First-principles data

## CuNbO3 in C2/m, (001) surface, ending in half a plane of Cu over O, from the bulk band edges
r2SCAN meta-GGA results
surface ionization energy: 5.8 eV